P63mc InN(0001)A on R-3m KPrS2(0001) by r2SCAN+rVV10 → work of interfacial separation 0.999 J/m2, shortest interfacial contact distance 2.63 Å, interface dipole 2.34 eV